First-principles data

## triclinic BaGa$_{2}$SiS$_{6}$ [P1]
r2SCAN results
heat capacity at 50 K and constant volume: 64 J/(mol K)
heat capacity at 100 K and constant volume: 126 J/(mol K)
heat capacity at 200 K and constant volume: 192 J/(mol K)
heat capacity at 298 K and constant volume: 218 J/(mol K)
heat capacity at 600 K and constant volume: 241 J/(mol K)
heat capacity at 1000 K and constant volume: 246 J/(mol K)

## monoclinic C$_{2}$H$_{6}$ClCuSe [P2$_{1}$/c]
r²SCAN+rVV10 results
heat capacity at 50 K and constant volume: 44 J/(mol K)
heat capacity at 100 K and constant volume: 84 J/(mol K)
heat capacity at 200 K and constant volume: 118 J/(mol K)
heat capacity at 298 K and constant volume: 138 J/(mol K)
heat capacity at 600 K and constant volume: 183 J/(mol K)
heat capacity at 1000 K and constant volume: 216 J/(mol K)

## triclinic CrTi$_{6}$O$_{12}$ [P$\bar{1}$]
r²SCAN+U results
heat capacity at 50 K and constant volume: 27 J/(mol K)
heat capacity at 100 K and constant volume: 106 J/(mol K)
heat capacity at 200 K and constant volume: 260 J/(mol K)
heat capacity at 298 K and constant volume: 348 J/(mol K)
heat capacity at 600 K and constant volume: 435 J/(mol K)
heat capacity at 1000 K and constant volume: 460 J/(mol K)

## AgCu3F6 [C2/m]
r2SCAN results
heat capacity at 50 K and constant volume: 66 J/(mol K)
heat capacity at 100 K and constant volume: 136 J/(mol K)
heat capacity at 200 K and constant volume: 201 J/(mol K)
heat capacity at 298 K and constant volume: 224 J/(mol K)
heat capacity at 600 K and constant volume: 243 J/(mol K)
heat capacity at 1000 K and constant volume: 247 J/(mol K)

## cubic Zr$_{6}$Pt$_{7}$Al$_{16}$ [Fm$\bar{3}$m]
r2SCAN results
heat capacity at 50 K and constant volume: 148 J/(mol K)
heat capacity at 100 K and constant volume: 362 J/(mol K)
heat capacity at 200 K and constant volume: 574 J/(mol K)
heat capacity at 298 K and constant volume: 647 J/(mol K)
heat capacity at 600 K and constant volume: 702 J/(mol K)
heat capacity at 1000 K and constant volume: 716 J/(mol K)

## monoclinic Na$_{2}$LiAlF$_{6}$ [P2$_{1}$/c]
r2SCAN results
heat capacity at 50 K and constant volume: 30 J/(mol K)
heat capacity at 100 K and constant volume: 90 J/(mol K)
heat capacity at 200 K and constant volume: 169 J/(mol K)
heat capacity at 298 K and constant volume: 204 J/(mol K)
heat capacity at 600 K and constant volume: 236 J/(mol K)
heat capacity at 1000 K and constant volume: 244 J/(mol K)

## hexagonal Y$_{3}$NiAl$_{3}$Ge$_{2}$ [P$\bar{6}$2m]
r2SCAN results
heat capacity at 50 K and constant volume: 47.7 J/(mol K)
heat capacity at 100 K and constant volume: 131.4 J/(mol K)
heat capacity at 200 K and constant volume: 192.6 J/(mol K)
heat capacity at 298 K and constant volume: 209.7 J/(mol K)
heat capacity at 600 K and constant volume: 220.5 J/(mol K)
heat capacity at 1000 K and constant volume: 223.2 J/(mol K)

## triclinic Mn$_{2}$FeGaO$_{6}$ [P1]
r²SCAN+U results
heat capacity at 50 K and constant volume: 17 J/(mol K)
heat capacity at 100 K and constant volume: 65 J/(mol K)
heat capacity at 200 K and constant volume: 148 J/(mol K)
heat capacity at 298 K and constant volume: 191 J/(mol K)
heat capacity at 600 K and constant volume: 232 J/(mol K)
heat capacity at 1000 K and constant volume: 243 J/(mol K)